Computed values

[r2SCAN + SOC] GeSeS (space group Pmm2) (remark: The undoped crystal's own electrons and holes change the coefficient by 10 μV/K or more up to 10¹⁸ per cm³ at 300 K, up to 10¹⁹ at 600 K and up to 10²⁰ at 900 K, and the second set's often at heavier doping and lower temperature too. Those values, of which some even have their sign reversed, hang on the gap, and on giving electrons and holes the same relaxation time. r2SCAN usually makes a gap too narrow. HSE06 gives these bands a gap of 0.92 eV): undoped electrical conductivity over relaxation time at room temperature = 0.0070 ×10¹⁸ per Ω m s, undoped electrical conductivity over relaxation time at 600 K = 0.37 ×10¹⁸ per Ω m s, undoped electrical conductivity over relaxation time at 900 K = 1.8 ×10¹⁸ per Ω m s
[r2SCAN+U] K2NiF4-type Sr₂MnO₄: elastic shear modulus = 85 GPa, modulus of elasticity = 212 GPa
[r2SCAN] rhombohedral ZnZrF₆ (space group R3̄): m_e* in the ab plane = 4.8 m₀, electron effective mass m_e* along the c direction = 5.6 m₀
[r2SCAN+rVV10] P6₃/mmc Tc(0001) on top of Pnma NdBO₃(011) (remark: this method failed a lab check: work of separation): work of separation W_sep = 0.93 J/m^2
[r2SCAN] monoclinic NaTlN (space group C2/m): real part of the dielectric constant at a wavelength of 633 nm = -8.2, absorptive part ε_2 of the complex permittivity for 633 nm light = 11
[r2SCAN+rVV10] C16H8Ag2F6N2O4 (space group C2/c): calculated minimum direct energy gap = 1.43 eV
[PBEsol] trigonal HfZr₂MoN₄ (space group P3m1), neutral Hf vacancy (VHf), 32-atom supercell, elemental reference states: formation energy E_f = 2.25 eV
[r2SCAN+rVV10] orthorhombic Sr₂MnTe₃ (space group Pnma): mean net atomic charge of Sr from Bader analysis = 1.50 e, mean net atomic charge of Mn from Bader analysis = 0.90 e, mean net atomic charge of Te from Bader analysis = -1.30 e
[r2SCAN] Zn3BeSe4 (space group P-43m): Fröhlich coupling constant α for electrons = 0.415, binding energy of the electron polaron = 15 meV, conduction-band polaron mass = 0.17 m₀, α_h = 0.911, h⁺ polaron binding energy = 33 meV, hole-polaron mass m_pol = 0.95 m₀
[r2SCAN] monoclinic Sc₈CuGa₂ (space group C2/m): elastic stiffness constant C44 = 55.7 GPa, elastic stiffness constant C55 = 15.9 GPa, elastic stiffness constant C66 = 49.7 GPa, elastic stiffness constant C15 = -3.4 GPa, elastic stiffness constant C25 = 2.5 GPa, elastic stiffness constant C35 = -7.0 GPa
[r2SCAN + SOC] tetragonal KCuO (space group I4/mmm) (remark: The undoped crystal's own electrons and holes change the coefficient by 10 μV/K or more up to 10¹⁸ per cm³ at 900 K, and the second set's often at heavier doping and lower temperature too. Those values hang on the gap, and on giving electrons and holes the same relaxation time. r2SCAN usually makes a gap too narrow; The holes are so heavy that they may hop rather than move in bands, which the calculation assumes): 900 K thermoelectric power (TEP) without doping = -885 μV K⁻¹
[r2SCAN+rVV10] CuAlBrCl3 (space group P1): electron DOS effective mass = 0.40 m₀, electron effective density of states (Nc) at room temperature = 6.4e+18 per cm³, E_CB2 − E_CB1 = 1.23 eV, hole effective mass = 13 m₀, density of states effective mass of holes = 12 m₀, effective density of states in the valence band at room temperature = 1e+21 per cm³